r2SCAN+rVV10, harmonic, at constant volume predicts that terbium diantimonide (TbSb2) [Cmce] has a lattice specific heat at 298 K in the harmonic approximation (r2SCAN) of 73.2 J/(mol K).
r2SCAN+rVV10 predicts that Y₃Bi₂P [P3̄m1] has an energy above hull (E_hull) of 47 meV/atom, a cohesion energy of 4.95 eV/atom, a DOS(E_F) of 0.16 per eV per atom, a γ_band of 2.34 mJ/(mol K²), a crystallographic density D_x of 7.07 g cm⁻³ and a formation enthalpy with spin-orbit coupling of -1.336 eV/atom.
PBEsol+DMFT predicts that Hf₂Nb₂CN₃ [Cmmm] has a γ_el of 6.896 mJ/(mol K²).
PBEsol+DMFT predicts that V₂AgGa [P4/mmm] has a γ_el of 15.564 mJ/(mol K²).
PBEsol+DMFT gives CaPd₂GeSi [I4mm] a γ_el of 5.740 mJ/(mol K²).
r²SCAN gives Hf₃Co₂Au [P4/mmm] an energy above hull (E_hull) of 59 meV/atom, a cohesion energy of 5.74 eV/atom, a DOS(E_F) of 0.62 per eV per atom, a γ_band of 8.76 mJ/(mol K²), a crystallographic density D_x of 13.78 g cm⁻³ and a formation enthalpy with spin-orbit coupling of -0.427 eV/atom.
r²SCAN predicts that ordered Mg₀.₅Zn₂.₅Ni₂ [P4/mmm] has an energy above hull (E_hull) of 56 meV/atom, a cohesion energy of 2.97 eV/atom, a DOS(E_F) of 0.41 per eV per atom, a γ_band of 4.85 mJ/(mol K²) and a crystallographic density D_x of 7.73 g cm⁻³.
r²SCAN predicts that BiZnInS₄ [Imma] has a heat capacity at 50 K and constant volume of 52.5 J/(mol K), a heat capacity at 100 K and constant volume of 106.4 J/(mol K), a heat capacity at 200 K and constant volume of 150.5 J/(mol K), a heat capacity at 298 K and constant volume of 163.1 J/(mol K), a heat capacity at 600 K and constant volume of 171.5 J/(mol K) and a heat capacity at 1000 K and constant volume of 173.6 J/(mol K).
r²SCAN predicts that Ba₈Ca [I4/mmm] has an energy above hull (E_hull) of 14 meV/atom, a cohesion energy of 2.03 eV/atom, a DOS(E_F) of 1.03 per eV per atom, a γ_band of 21.78 mJ/(mol K²) and a crystallographic density D_x of 3.28 g cm⁻³.
r2SCAN+rVV10 predicts that CaCuVTe₃ [P2₁/m] has a heat capacity at 50 K and constant volume of 64.8 J/(mol K), a heat capacity at 100 K and constant volume of 114.0 J/(mol K), a heat capacity at 200 K and constant volume of 139.2 J/(mol K), a heat capacity at 298 K and constant volume of 144.6 J/(mol K), a heat capacity at 600 K and constant volume of 148.2 J/(mol K) and a heat capacity at 1000 K and constant volume of 149.4 J/(mol K).
r²SCAN gives Hf₂MoRu [P4/mmm] a S(298.15 K) of 146.92 J/(mol K).
PBEsol+DMFT gives LiLaCoCu [C2] a γ_el of 5.280 mJ/(mol K²).